Compound, Symmetry, Functional, Sommerfeld coefficient [mJ/(mol K²)]
TaCo2Al, P4/mmm, PBEsol+DMFT, 8.024